Computed values

When Rb2LiFeF6 (Fm-3m) is calculated with harmonic phonons (r2SCAN+U, with PBE+U's Born charges), the lowest optical phonon frequency at Γ from r2SCAN+U (negative if imaginary) is 108 1/cm, the r2SCAN+U maximum zone-center phonon frequency without the nonanalytic correction is 501 1/cm, the minimum phonon frequency over cell-doubling q-points calculated with r2SCAN+U (negative values indicate imaginary modes) is 62 1/cm, the largest imaginary phonon frequency (r2SCAN+U, reported as negative, 0 if none) is 0 1/cm, the highest r2SCAN+U phonon frequency is 514 1/cm and the average phonon frequency (r2SCAN+U) is 230 1/cm.

When Co(OH)3 (R3c) is calculated with r2SCAN+U+rVV10, harmonic, the lowest optical phonon frequency at Γ from r2SCAN+U (negative if imaginary) is 189 1/cm, the r2SCAN+U maximum zone-center phonon frequency without the nonanalytic correction is 3460 1/cm, the minimum phonon frequency over cell-doubling q-points calculated with r2SCAN+U (negative values indicate imaginary modes) is 157 1/cm, the largest imaginary phonon frequency (r2SCAN+U, reported as negative, 0 if none) is 0 1/cm, the highest r2SCAN+U phonon frequency is 3481 1/cm and the average phonon frequency (r2SCAN+U) is 1005 1/cm.